## AgPtTe$_4$ (C2/m)
r2SCAN+rVV10 results
partial DOS of Ag 4d states at E$_F$ per eV and Ag atom: 0.13
partial DOS of Pt 5d states at E$_F$ per eV and Pt atom: 0.21
partial DOS of Te 5s states at E$_F$ per eV and Te atom: 0.021
partial DOS of Te 5p states at E$_F$ per eV and Te atom: 0.51

## GeBi$_2$Te$_4$ (R-3m), -1.2% uniaxial strain along [1-100]
r2SCAN+rVV10 results
min. optical phonon freq. at Γ (imag. as negative): 28.95 cm-1

## ordered Hg$_{0.2}$Zn$_{0.8}$Te (Imm2)
DFT (PBEsol) results
min. optical phonon freq. at Γ (imag. as negative): 26.19 cm-1

## La$_3$YSe$_6$ (P2$_1$/c)
r2SCAN+rVV10 results
V$_{zz}$ at the Y nucleus: -3.37 ×10²¹ V/m²
quadrupole asymmetry parameter for yttrium: 0.26

## Mg2NiO3 (P-3m1), at 300 K
r2SCAN+U results
lattice thermal conductivity (k$_L$): 25 W/mK
isotopically pure lattice thermal conductivity: 27 W/mK
κ$_{lat}$ (grain size 100 nm): 15 W/mK
phonon thermal diffusivity: 7.3 mm²/s
constant-volume heat capacity: 3.40 MJ/(m³ K)
mode-heat-capacity-weighted average anharmonic linewidth as a percentage of frequency: 0.94

## Fm-3m Ag(100) on Pnma TlF3(010)
r2SCAN+rVV10 results
remark: this method failed a lab check: work of separation
work per unit area to separate the interface into two free surfaces: 1.56 J/m²

## V2InN (R-3m)
rVV10 results
volume: 13.6 Å^3/atom

## NaSnS$_2$ (R-3m)
derived from the RPA on the volume (on PBEsol's orbitals) results
ρ$_{RPA}$: 3.94 g/cm3

## Ni$_3$Pd (I4/mmm)
DFT (r2SCAN) results
min. optical phonon freq. at Γ (imag. as negative): 137.5 cm-1

## ScNi$_2$Ge$_2$ (I4/mmm), on the lattice of ScNi2Si2
DFT (PBEsol) results
remark: without LO-TO splitting
highest Γ-point phonon frequency: 338 cm-1

## Nd$_2$O$_2$Te (neodymium oxytelluride) (I4/mmm), mobile holes (h⁺)
r2SCAN + SOC results
highest power factor normalised by the relaxation time at 300 K: 45 ×10¹⁰ W/(m K² s)
highest power factor normalised by the relaxation time at 600 K: 91 ×10¹⁰ W/(m K² s)
highest power factor normalised by the relaxation time at 900 K: 120 ×10¹⁰ W/(m K² s)

## Ba$_4$Pd (I4/mmm)
r2SCAN+rVV10 results
computed E$_g$ (monolayer): 0.00 eV

## C$_9$H$_3$Cl$_2$NO$_2$S (C2/c), at 1.5 GPa
r2SCAN+D4 results
electron effective mass: 3.12 m_e

## Rh4Sb4SeS3 (R3), -1.5% biaxial strain in the (0001) plane
DFT (PBEsol) results
electron effective mass: 1.88 m_e

## Ca$_5$Ir$_3$O$_{12}$ (P-62m), dilute V impurity
DFT (r2SCAN) results
remark: it replaces Ir; with a chemical potential of -1.1 eV for the replaced atom
enthalpy of solution from the pure element: -6.28 eV

## MnIrCoSn (F-43m), -1% uniaxial strain along [110]
DFT (PBEsol) results
density of states within about 0.2 eV of the Fermi energy: 0.271 states/eV per atom
mean Fermi velocity ⟨v$_F$⟩: 6.029 10⁵ m/s
spin polarization ratio near the Fermi energy: 88.14 %
maximum atom-resolved spin moment: 3.403 μB
ΔE vs. the undeformed cell: 0.844 meV per atom
uniaxial stress (+ tensile, − compressive): -1.870 GPa

## K$_2$MnCl$_4$Br$_2$ (I4/mmm), +2.4% biaxial strain in the (001) plane
DD-r2SCANH results
magnetic moment per atom: 0.33 μB/atom

## high-temperature clinoenstatite (magnesium metasilicate), at 600 K
DFT (r2SCAN) results
Λ$_{median}$ of heat-carrying phonons: 11 nm
median phonon group velocity (heat-carrying modes): 4.2 km/s
median phonon lifetime (heat-carrying modes): 2.3 ps

## BaZn(BO$_3$)F (P-6)
DFT (r2SCAN) results
shear elastic modulus: 32 GPa
Young modulus: 86 GPa

## ZrCo$_4$Au (F-43m)
DFT (r2SCAN) results
absorption cross section per unit volume of a small sphere in water from 400 to 700 nm: 14 μm²/μm³
absorption cross section per unit volume of a small sphere in water from 700 to 1350 nm: 4.4 μm²/μm³

## Sr$_2$GaNbO$_6$ (Fm-3m)
DFT (r2SCAN) results
V$_{zz}$ at the Sr nucleus: 0.00 ×10²¹ V/m²
V$_{zz}$ at the Ga nucleus: 0.00 ×10²¹ V/m²
V$_{zz}$ at the Nb nucleus: 0.00 ×10²¹ V/m²
V$_{zz}$ at the O nucleus: 3.13 ×10²¹ V/m²
quadrupole asymmetry parameter for oxygen: 0.00
unsigned quadrupole coupling constant (QCC) of O: 1.94 MHz

## Sr$_2$TiO(PO$_4$)$_2$ (Cc)
r2SCAN + SOC results
VB spin splitting: 0.00 meV
spin splitting of the conduction band: 0.00 meV

## Ti$_3$Ni$_4$Sb$_4$ (I-42m)
DFT (r2SCAN) results
B/G: 1.82
longitudinal sound velocity: 5.51 km/s
shear wave velocity: 3.10 km/s
Debye-averaged speed of sound: 3.45 km/s
Debye temp.: 390 K
lower limit of lattice thermal conductivity: 0.94 W/mK

## Al$_3$Te$_3$I (Pnma)
r2SCAN+rVV10 results
electron effective mass: 0.39 m_e